First-principles data

KTiO(NO₃)₃ [No. 4] | at 0 K, r2SCAN+rVV10 | maximum clamped Pockels coefficient r^S 58.24 pm/V | max. n³r^S 272.0 pm/V | n³r^S/ε in the optimum orientation (ε ∥ applied field) 22.21 pm/V
V2O5 [P4] | at 0 K, r2SCAN+rVV10 | maximum clamped Pockels coefficient r^S 17.85 pm/V | max. n³r^S 201.0 pm/V | n³r^S/ε in the optimum orientation (ε ∥ applied field) 9.40 pm/V